Simulation summary

We ran HSE on AuRhO2 (R-3m, No. 166) (+1.8% shear deformation between [1-100] and [0001]) and found that its threshold energy for strong absorption (10 per micrometer) is 2.599 eV, its reflectance at 589 nm is 26.89 %, its refractive index at 589 nm is 3.154, its k at 589 nm is 0.000, its refractive index at 193 nm is 1.757 and its k at 193 nm is 1.762.

When Pd3ZnO6 (Cmmm, No. 65) (uniaxial strain ε = -1.5% along [010]) is calculated with CAM-B3LYP, the threshold energy for strong absorption (10 per micrometer) is 4.557 eV, the reflectance at 589 nm is 21.52 %, the refractive index at 589 nm is 2.731, the k at 589 nm is 0.000, the refractive index at 193 nm is 2.961 and the k at 193 nm is 2.137.

When Ba3SrSnS5 (Cm, No. 8) is calculated with r²SCAN, the threshold energy for strong absorption (10 per micrometer) is 1.890 eV, the refractive index at 193 nm is 2.021 and the k at 193 nm is 1.308.

We ran GGA-PBEsol on Pb2SnZr3O9 (Cmmm, No. 65) and found that its threshold energy for strong absorption (10 per micrometer) is 3.060 eV, its reflectance at 589 nm is 25.88 %, its refractive index at 589 nm is 3.071, its k at 589 nm is 0.046, its refractive index at 193 nm is 2.194 and its k at 193 nm is 2.359.